DFT results

orthorhombic Si4C3Ge (Pmc21) / GGA-PBEsol / volume of the unit cell (16 atoms): 198.6 Å³
Cs2Ca(SeO3)2 (R-3m) / r2SCAN+rVV10 / volume of the unit cell (hexagonal axes, 33 atoms): 619.4 Å³